First-principles data

ordered SiSe<sub>1.5</sub>S<sub>0.5</sub> (Cm), S vacancy (VS) | r2SCAN+rVV10 with HSE06 band edges | zero-phonon energy for hole capture at a centre of charge -1 2.66 eV | lattice reorganization energy λ (h⁺ capture, initial q = -1) 0.51 eV | mean phonon energy ħω for hole capture at q = -1 24 meV | lower-bound estimate of the Huang–Rhys parameter S for hole trapping in charge state -1 21.3 | classical barrier ΔE<sub>b</sub> for non-radiative hole capture in the -1 charge state 2.26 eV | peak photon energy emitted if hole capture by the -1 charge state is radiative 2.15 eV
Ba2BiSbO6 (R-3), Pb on Bi's site | r2SCAN with HSE06 band edges | zero-phonon line for electron capture in charge state 0 1.93 eV | Franck–Condon shift for electron capture at charge 0 0.65 eV | mean phonon energy ħω for electron capture at q = 0 68 meV | lower-bound estimate of the Huang–Rhys parameter S for electron trapping in charge state 0 9.6 | peak emission energy E<sub>em</sub> for electron capture at charge 0 (if radiative) 1.28 eV
silicon oxide phosphate (R-3), O vacancy (VO), Wyck. 18f, x/a = 0.06, y/b = 0.21, z/c = 0.96 | r2SCAN with HSE06 band edges (remark: further charges may be stable) | zero-phonon line for electron capture in charge state +2 5.06 eV | Franck–Condon shift for electron capture at charge +2 4.27 eV | mean phonon energy ħω for electron capture at q = +2 19 meV | lower-bound estimate of the Huang–Rhys parameter S for electron trapping in charge state +2 225.2 | classical electron capture barrier ΔE<sub>b</sub> (initial charge +2) 0.04 eV
SrZr(PO<sub>4</sub>)<sub>2</sub> (P-1), Sr vacancy (VSr) | r2SCAN with HSE06 band edges | zero-phonon line for electron capture in charge state -1 3.91 eV | Franck–Condon shift for electron capture at charge -1 1.46 eV | mean phonon energy ħω for electron capture at q = -1 89 meV | lower-bound estimate of the Huang–Rhys parameter S for electron trapping in charge state -1 16.4 | classical electron capture barrier ΔE<sub>b</sub> (initial charge -1) 1.02 eV | peak emission energy E<sub>em</sub> for electron capture at charge -1 (if radiative) 2.45 eV